At the r2SCAN meta-GGA level, Zn2YSr [P4/mmm] shows a unit cell volume (4 atoms) of 101.2 Å³ and a volume per atom of 25.29 Å³.